Calculated properties

formula; space group; system; expt.; method; computed min. direct gap [eV]
cubic magnesium oxide; Fm-3m; +2.25% [111] uniaxial strain, lateral dimensions fixed; unstrained MgO (rocksalt, Fm-3m): band gap = 7.5 eV (approximate value); rSCAN; 5.407